Calculated properties

With DFT (PBEsol), we obtain for Ba5Sb2OTe (space group P4/mmm) a bulk modulus of 36 GPa.